r²SCAN run on titanium indium nitride (Ti4InN) (#63) finished: free-carrier plasma frequency = 2.38 eV, v_F,rms = 2.38 ×10⁵ m/s, electrical resistivity times electron MFP = 22.1 ×10⁻¹⁶ Ω m², lowest free-carrier plasma energy = 1.73 eV, max. plasma freq. = 3.05 eV, resistivity × MFP along the best axis = 14.3 ×10⁻¹⁶ Ω m²
r²SCAN run on copper nickel titanium sulfide (Cu3NiTi8S16) (#160) finished: free-carrier plasma frequency = 1.83 eV, v_F,rms = 2.11 ×10⁵ m/s, electrical resistivity times electron MFP = 33.0 ×10⁻¹⁶ Ω m², lowest free-carrier plasma energy = 1.65 eV, max. plasma freq. = 1.92 eV, resistivity × MFP along the best axis = 30.6 ×10⁻¹⁶ Ω m²
r²SCAN run on PtKS2O9 (#2) finished: free-carrier plasma frequency = 1.65 eV, v_F,rms = 2.00 ×10⁵ m/s, electrical resistivity times electron MFP = 134 ×10⁻¹⁶ Ω m², lowest free-carrier plasma energy = 0.13 eV, max. plasma freq. = 2.84 eV, resistivity × MFP along the best axis = 55.1 ×10⁻¹⁶ Ω m²
r2SCAN+rVV10 run on BaAg2BiSb (P4/nmm) finished: free-carrier plasma frequency = 4.18 eV, v_F,rms = 8.39 ×10⁵ m/s, electrical resistivity times electron MFP = 25.2 ×10⁻¹⁶ Ω m², lowest free-carrier plasma energy = 1.38 eV, max. plasma freq. = 5.03 eV, resistivity × MFP along the best axis = 17.7 ×10⁻¹⁶ Ω m²
r²SCAN run on strontium copper arsenide (SrCuAs2) (#129) finished: free-carrier plasma frequency = 4.64 eV, v_F,rms = 5.45 ×10⁵ m/s, electrical resistivity times electron MFP = 15.9 ×10⁻¹⁶ Ω m², lowest free-carrier plasma energy = 0.98 eV, max. plasma freq. = 5.64 eV, resistivity × MFP along the best axis = 11.1 ×10⁻¹⁶ Ω m²
r²SCAN run on HfZrNi10 intermetallic (#47) finished: free-carrier plasma frequency = 4.00 eV, v_F,rms = 3.05 ×10⁵ m/s, electrical resistivity times electron MFP = 10.5 ×10⁻¹⁶ Ω m², lowest free-carrier plasma energy = 3.72 eV, max. plasma freq. = 4.43 eV, resistivity × MFP along the best axis = 8.21 ×10⁻¹⁶ Ω m²
r²SCAN run on strontium gallium silicide (Sr3Ga2Si3) (#63) finished: free-carrier plasma frequency = 2.59 eV, v_F,rms = 3.73 ×10⁵ m/s, electrical resistivity times electron MFP = 29.8 ×10⁻¹⁶ Ω m², lowest free-carrier plasma energy = 1.87 eV, max. plasma freq. = 3.44 eV, resistivity × MFP along the best axis = 17.7 ×10⁻¹⁶ Ω m²
r²SCAN run on LaZrGe3 (P63/mmc) finished: free-carrier plasma frequency = 3.12 eV, v_F,rms = 5.87 ×10⁵ m/s, electrical resistivity times electron MFP = 31.4 ×10⁻¹⁶ Ω m², lowest free-carrier plasma energy = 3.10 eV, max. plasma freq. = 3.13 eV, resistivity × MFP along the best axis = 29.9 ×10⁻¹⁶ Ω m²
r2SCAN+rVV10 run on barium neptunium sulfide (BaNp2S4) (#63) finished: free-carrier plasma frequency = 0.35 eV, v_F,rms = 1.44 ×10⁵ m/s, electrical resistivity times electron MFP = 681 ×10⁻¹⁶ Ω m², lowest free-carrier plasma energy = 0.25 eV, max. plasma freq. = 0.39 eV, resistivity × MFP along the best axis = 569 ×10⁻¹⁶ Ω m²
r²SCAN run on yttrium hafnium zirconium nitride (Y3HfZr2N6) (#12) finished: free-carrier plasma frequency = 5.94 eV, v_F,rms = 8.82 ×10⁵ m/s, electrical resistivity times electron MFP = 12.7 ×10⁻¹⁶ Ω m², lowest free-carrier plasma energy = 5.77 eV, max. plasma freq. = 6.26 eV, resistivity × MFP along the best axis = 11.7 ×10⁻¹⁶ Ω m²
r²SCAN run on Mn3Pd12Pt (P4/mmm) finished: free-carrier plasma frequency = 5.05 eV, v_F,rms = 4.09 ×10⁵ m/s, electrical resistivity times electron MFP = 10.6 ×10⁻¹⁶ Ω m², lowest free-carrier plasma energy = 4.69 eV, max. plasma freq. = 5.23 eV, resistivity × MFP along the best axis = 9.62 ×10⁻¹⁶ Ω m²
r²SCAN run on ZrTi2Ni3PdAs4 (Pm) finished: free-carrier plasma frequency = 1.22 eV, v_F,rms = 2.32 ×10⁵ m/s, electrical resistivity times electron MFP = 82.8 ×10⁻¹⁶ Ω m², lowest free-carrier plasma energy = 1.06 eV, max. plasma freq. = 1.39 eV, resistivity × MFP along the best axis = 64.5 ×10⁻¹⁶ Ω m²